Simulation summary

r²SCAN run on Sc₂AgSn (space group P4/mmm, no. 123) finished: interband imaginary permittivity ε″ at 3 eV = 12, interband imaginary permittivity ε″ at 5 eV = 9.3